{"formula": "Co2ZnAl", "sg": "Fm-3m, #225", "xc": "r²SCAN", "N(EF) [per eV per atom]": 0.31}
{"formula": "HfZrPtCu", "sg": "Amm2, #38", "xc": "r²SCAN", "N(EF) [per eV per atom]": 0.70}
{"formula": "NiPt2Au", "sg": "P4/mmm, #123", "xc": "r²SCAN", "N(EF) [per eV per atom]": 0.61}
{"formula": "CaSn5", "sg": "Immm", "xc": "r²SCAN", "N(EF) [per eV per atom]": 0.41}
{"formula": "BaCu6Ge2", "sg": "P4/mmm, #123", "xc": "r²SCAN", "N(EF) [per eV per atom]": 0.38}
{"formula": "TiTaInC", "sg": "P-6m2, #187", "xc": "r²SCAN", "N(EF) [per eV per atom]": 0.35}
{"formula": "orthorhombic Cu2GeSe3", "sg": "Imm2", "xc": "r²SCAN", "N(EF) [per eV per atom]": 0.12}
{"formula": "Fe3Rh2Ir6", "sg": "P-1, #2", "xc": "r²SCAN", "N(EF) [per eV per atom]": 0.78}
{"formula": "CaRh6Sn6", "sg": "Immm, #71", "xc": "r²SCAN", "N(EF) [per eV per atom]": 0.28}
{"formula": "La11Au4In9", "sg": "Cmmm, #65", "xc": "r²SCAN", "N(EF) [per eV per atom]": 0.67}
{"formula": "Fr2Rh3O4", "sg": "Fmmm, #69", "xc": "r²SCAN", "N(EF) [per eV per atom]": 0.25}
{"formula": "ordered LaPt2Sb0.5As1.5", "sg": "P-4m2, #115", "xc": "r²SCAN", "N(EF) [per eV per atom]": 0.29}